When RaYCuFeO5 [P4mm] is calculated with r2SCAN+U, the electron effective mass in the ab plane is 0.63 m_0.
When Cs2PdI2Br4 [I4/mmm] is calculated with r2SCAN+rVV10, the electron effective mass in the ab plane is 1.6 m_0 and the electron effective mass along [001] is 0.070 m_0.
When C10H22MgN4O16P4 [P-1] is calculated with r2SCAN+rVV10, the conduction-band effective mass at 2° from [10−1] is 9.4 m_0 and the conduction-band effective mass at 15° from [101] is 22 m_0.
When Nb12O29(SeO4) [C2] is calculated with DFT-r2SCAN, the electron effective mass along the b axis is 0.43 m_0, the electron effective mass along a direction 5° from [100] is 6.0 m_0 and the electron effective mass at 5° from c* is 14 m_0.
When NiTcBr6 [P-31m] is calculated with r2SCAN+U+rVV10, the electron effective mass along [001] is 1.1 m_0.
When hexagonal WSi2 is calculated with DFT-r2SCAN, the electron effective mass in the ab plane is 0.41 m_0 and the electron effective mass along [001] is 0.37 m_0.
We ran r2SCAN+U on Na2NiPtO4 [P2/m] and found that its electron effective mass along the b axis is 0.78 m_0, its mn* at 15° to the bc-plane normal is 1.2 m_0 and its electron mass 15° off the c-axis is 1.9 m_0.
We ran r2SCAN+U+rVV10 on Cr2O5 [Pmmn] and found that its me*[100] is 2.2 m_0 and its electron effective mass along [001] is 8.6 m_0.